DFT-r2SCAN gives Sn$_4$Cu$_3$NiLuYb$_3$ [Pmc2$_1$, No. 26] a volume of the unit cell of 496.6 Å³, a number of formula units Z of 2 and a volume per atom of 20.69 Å³.

PET-OMAD-S (machine-learned potential) predicts that RhRbS$_2$ [P$\bar{3}$m1, No. 164] has a volume of the unit cell of 83.04 Å³, a number of atoms in the cell of 4 and a volume per atom of 20.76 Å³.

DFT (LDA) gives Sn$_2$HgPbSe$_4$ [C2/m, No. 12] a volume of the unit cell of 402.2 Å³ and a number of atoms in the cell of 16.

DFT-r2SCAN predicts that MoIn$_2$O$_3$ [P$\bar{1}$, No. 2] has a volume of the unit cell (144 atoms) of 2350 Å³ and a volume per atom of 16.32 Å³.

DFT-r2SCAN gives scheelite-type LuVO4 [I41/a] a volume of the unit cell of 273.1 Å³ and a number of formula units Z of 4.

DFT-PBE predicts that Li2MgPb [P63/mmc] has a volume of the unit cell of 182.6 Å³ and a number of formula units Z of 2.

r2SCAN+rVV10 gives NpNaCsCl$_6$ [P$\bar{3}$1c, No. 163] a volume of the unit cell (18 atoms) of 641.7 Å³.

vdW-DF3-opt1 predicts that Ga$_2$Al$_2$P$_2$AsSb [Pmm2, No. 25] has a volume of the unit cell of 184.2 Å³ and a number of formula units Z of 1.

DFT-r2SCAN gives LaPtSi [I41md] a volume of the unit cell of 266.9 Å³ and a number of formula units Z of 4.

DFT-PBEsol gives NiRb$_2$Sb$_2$ [Cmcm, No. 63] a volume of the unit cell of 658.5 Å³, a number of atoms in the cell of 20 and a volume per atom of 32.92 Å³.

GFN1-xTB (tight binding) gives Ge$_3$Si [P$\bar{4}$m2, No. 115] a volume of the unit cell of 94.89 Å³, a number of formula units Z of 1 and a volume per atom of 23.72 Å³.

DFT-r2SCAN gives Zn$_4$CdS$_4$Se [Imm2, No. 44] a volume of the unit cell of 425.2 Å³, a number of formula units Z of 2 and a volume per atom of 21.26 Å³.

r2SCAN+U+rVV10 predicts that CrFr$_2$I$_4$ [I4/mmm, No. 139] has a volume of the unit cell (Z = 2) of 630.4 Å³.

r2SCAN+D4 gives Na3AuS2 [R-3c] a volume of the unit cell (hexagonal axes, 36 atoms) of 822.1 Å³ and a volume per atom of 22.84 Å³.

DFT-PBEsol gives Ti4Mo [P21/m] a volume of the unit cell (10 atoms) of 160.9 Å³.

DFT-PBEsol gives BePbSeS [Pmm2] a volume of the unit cell (4 atoms) of 95.12 Å³ and a volume per atom of 23.78 Å³.